Calculated properties

| Compound | Space group | Case | Theory | Result |
|---|---|---|---|---|
| SnSi2O6 | C2/c | (110) surface, ending in O over SnO | r2SCAN | surface energy γ 1.09 J/m2 |
| Al5O6(NO2)(OH)2 | P-1 | - | r2SCAN+rVV10 | bulk modulus 89 GPa |
| MoNiPt2 | Pmmm | - | r2SCAN | free-carrier plasma energy without interband screening 6.10 eV; minimum unscreened plasma energy over polarizations 5.02 eV; first (lowest) plasmon energy 19.56 eV; quasi-static Q_LSPR (−ε1/ε2) at 633 nm 0.05; absorptance averaged over the solar spectrum in the opaque limit 31 %; fraction of daylight transmitted by a 10-nm-thick film 8 % |
| Na3BeAlSi2O8 | P21212 | - | GW (G0W0@r2SCAN) | calculated smallest direct band-gap energy Eg,dir 8.04 eV; Z factor at the valence band edge 0.81; spectral weight of the quasiparticle peak at the CBM 0.88 |